Simulation summary

Formula & Space group & Method & Remark & Result \\
\hline
Sr$_2$ZnAsP & Cmc2$_1$, No. 36 & r²SCAN with spin–orbit coupling & - & thermopower S (undoped, T = 600 K) -283 uV/K; thermopower S (undoped, T = 900 K) -209 uV/K \\
Hg$_2$ZnSe$_3$ & Cc, No. 9 & HSE06 with spin–orbit coupling & - & thermoelectric power of the undoped crystal along its lowest-resistivity direction at 300 K -648 uV/K; thermoelectric power of the undoped crystal along its lowest-resistivity direction at 600 K -319 uV/K; thermoelectric power of the undoped crystal along its lowest-resistivity direction at 900 K -210 uV/K; thermopower S at 300 K (undoped, direction of second-highest electrical conductivity) -672 uV/K; thermopower S at 600 K (undoped, direction of second-highest electrical conductivity) -328 uV/K; thermopower S at 900 K (undoped, direction of second-highest electrical conductivity) -218 uV/K \\
CsAgCl$_3$ & I4/mmm, No. 139 & HSE06 with spin–orbit coupling & - & thermopower S (undoped, a direction, 300 K) -8 uV/K; thermopower S (undoped, a direction, 600 K) -15 uV/K; thermopower S (undoped, a direction, 900 K) -18 uV/K; intrinsic Seebeck coefficient along the c axis at 300 K 7 uV/K; intrinsic Seebeck coefficient along the c axis at 600 K 11 uV/K; intrinsic Seebeck coefficient along the c axis at 900 K 14 uV/K \\
HfS$_3$ & Cmcm, No. 63 & r²SCAN with spin–orbit coupling & The undoped crystal's own electrons and holes change the coefficient by 10 μV/K or more up to 10¹⁸ per cm³ at 900 K, and the second set's often at heavier doping and lower temperature too. Those values hang on the gap, and on giving electrons and holes the same relaxation time. r2SCAN usually makes a gap too narrow. HSE06 gives these bands a gap of 1.79 eV & thermopower S (undoped, a direction, 900 K) -537 uV/K; undoped b-axis Seebeck coefficient at 900 K 86 uV/K; intrinsic Seebeck coefficient along the c axis at 600 K -571 uV/K; intrinsic Seebeck coefficient along the c axis at 900 K -347 uV/K \\
1T-HfSe$_2$ & P-3m1, No. 164 & r²SCAN with spin–orbit coupling & The undoped crystal's own electrons and holes change the coefficient by 10 μV/K or more up to 10¹⁸ per cm³ at 600 K and up to 10¹⁹ at 900 K, and the second set's often at heavier doping and lower temperature too. Those values hang on the gap, and on giving electrons and holes the same relaxation time. r2SCAN usually makes a gap too narrow. HSE06 gives these bands a gap of 0.96 eV & thermopower S (undoped, T = 600 K) -7 uV/K; thermopower S (undoped, T = 900 K) -30 uV/K \\
BaAgBiSe$_3$ & P2$_1$/m, No. 11 & r²SCAN with spin–orbit coupling & The undoped crystal's own electrons and holes change the coefficient by 10 μV/K or more up to 10¹⁸ per cm³ at 600 K and up to 10¹⁹ at 900 K, and the second set's often at heavier doping and lower temperature too. Those values, of which some even have their sign reversed, hang on the gap, and on giving electrons and holes the same relaxation time. r2SCAN usually makes a gap too narrow. HSE06 gives these bands a gap of 1.00 eV & thermoelectric power of the undoped crystal along its lowest-resistivity direction at 600 K -288 uV/K; thermoelectric power of the undoped crystal along its lowest-resistivity direction at 900 K -209 uV/K; thermopower S at 600 K (undoped, direction of second-highest electrical conductivity) -551 uV/K; thermopower S at 900 K (undoped, direction of second-highest electrical conductivity) -387 uV/K; intrinsic Seebeck coefficient along the least conductive principal axis at 600 K -317 uV/K; intrinsic Seebeck coefficient along the least conductive principal axis at 900 K 16 uV/K \\
La$_4$O$_4$Se$_3$ & Amm2, No. 38 & r²SCAN with spin–orbit coupling & - & thermopower S (undoped, T = 900 K) -289 uV/K \\
LaP7 & P21/c & r²SCAN with spin–orbit coupling & The undoped crystal's own electrons and holes change the coefficient by 10 μV/K or more up to 10¹⁹ per cm³ at 900 K, and the second set's often at heavier doping and lower temperature too. Those values hang on the gap, and on giving electrons and holes the same relaxation time. r2SCAN usually makes a gap too narrow. HSE06 gives these bands a gap of 1.43 eV & thermoelectric power of the undoped crystal along its lowest-resistivity direction at 600 K -622 uV/K; thermoelectric power of the undoped crystal along its lowest-resistivity direction at 900 K -475 uV/K; thermopower S at 600 K (undoped, direction of second-highest electrical conductivity) 273 uV/K; thermopower S at 900 K (undoped, direction of second-highest electrical conductivity) 81 uV/K; intrinsic Seebeck coefficient along the least conductive principal axis at 600 K -114 uV/K; intrinsic Seebeck coefficient along the least conductive principal axis at 900 K -104 uV/K \\
TiP$_2$S$_6$ & Fdd2, No. 43 & r²SCAN with spin–orbit coupling & - & thermopower S (undoped, T = 900 K) 556 uV/K \\
Au$_2$HfTe$_3$ & C2/m, No. 12 & r²SCAN with spin–orbit coupling & The undoped crystal's own electrons and holes change the coefficient by 10 μV/K or more up to 10¹⁹ per cm³ at 600 K and up to 10²⁰ at 900 K, and the second set's often at heavier doping and lower temperature too. Those values, of which some even have their sign reversed, hang on the gap, and on giving electrons and holes the same relaxation time. r2SCAN usually makes a gap too narrow. HSE06 gives these bands a gap of 0.71 eV & intrinsic Seebeck coefficient along the least conductive principal axis at 300 K -458 uV/K; intrinsic Seebeck coefficient along the least conductive principal axis at 600 K -218 uV/K; intrinsic Seebeck coefficient along the least conductive principal axis at 900 K -148 uV/K \\
LuIrSi & Pnma, No. 62 & HSE06 with spin–orbit coupling & - & thermopower S (undoped, a direction, 300 K) -35 uV/K; thermopower S (undoped, a direction, 600 K) -62 uV/K; thermopower S (undoped, a direction, 900 K) -77 uV/K; undoped b-axis Seebeck coefficient at 300 K -16 uV/K; undoped b-axis Seebeck coefficient at 600 K -29 uV/K; undoped b-axis Seebeck coefficient at 900 K -35 uV/K \\
ZnIr$_2$S$_4$ & Fd-3m, No. 227 & r²SCAN with spin–orbit coupling & The undoped crystal's own electrons and holes change the coefficient by 10 μV/K or more up to 10¹⁸ per cm³ at 900 K, and the second set's often at heavier doping and lower temperature too. Those values hang on the gap, and on giving electrons and holes the same relaxation time. r2SCAN usually makes a gap too narrow. HSE06 gives these bands a gap of 2.13 eV & thermopower S (undoped, T = 900 K) -421 uV/K \\